Computed values

When the zirconium tungsten nitride ZrWN2 [P-6m2, no. 187] is calculated with PBEsol, the unit-cell volume (Z = 1) is 50.28 Å³.
We ran r2SCAN on MoSi15C16 [I-43m, no. 217] and found that its unit-cell volume is 676.5 Å³ and its number of atoms in the cell is 64.
When Ta4SbS [Pmma, no. 51] is calculated with r2SCAN, the unit-cell volume is 247.0 Å³, the number of formula units Z is 2 and the volume per atom is 20.58 Å³.
When Ba2VO2(PO4) [Cmcm, no. 63] is calculated with r2SCAN+U, the unit-cell volume (40 atoms) is 592.0 Å³.
When Cs2PbCl4 [C2/m] is calculated with r2SCAN, the unit-cell volume is 494.4 Å³ and the number of formula units Z is 2.
We ran PET-OMat-S (machine-learned potential) on the copper manganese selenide CuMnSe2 [R-3m, no. 166] and found that its unit-cell volume (hexagonal axes) is 217.7 Å³ and its number of atoms in the cell is 12.
We ran r2SCAN on MgNiSn [P42/mnm] and found that its unit-cell volume is 217.2 Å³ and its number of formula units Z is 4.
When intermetallic SmTi2Ir2 [I4/mmm, no. 139] is calculated with r2SCAN, the unit-cell volume is 194.3 Å³, the number of atoms in the cell is 10 and the volume per atom is 19.43 Å³.
When Na2PtS2 [Cmc21] is calculated with HSE06+D3, the unit-cell volume (Z = 4) is 372.4 Å³ and the volume per atom is 18.62 Å³.
When Lu5MgAl5SiO18 [P-1, no. 2] is calculated with r2SCAN, the unit-cell volume is 580.2 Å³ and the number of formula units Z is 2.
We ran r2SCAN+D4 on the rubidium magnesium antimonide RbMg4Sb3 [P4/mmm, no. 123] and found that its unit-cell volume (Z = 1) is 247.0 Å³.
We ran r2SCAN on Al4BSb5 [R3m, no. 160] and found that its unit-cell volume (hexagonal axes, Z = 3) is 818.8 Å³.
We ran MACE-MPA-0 (machine-learned potential) on the manganese platinum antimonide MnPt5Sb [P4/mmm, no. 123] and found that its unit-cell volume is 119.7 Å³ and its number of atoms in the cell is 7.
When fluorite-type MgF2 is calculated with r2SCAN, the unit-cell volume is 117.9 Å³ and the number of formula units Z is 4.
We ran r2SCAN+rVV10 on W2AgTe4 [P3m1] and found that its unit-cell volume (Z = 1) is 173.3 Å³.
When intermetallic MgAgCu2 [I-4m2, no. 119] is calculated with r2SCAN, the unit-cell volume (Z = 2) is 115.7 Å³.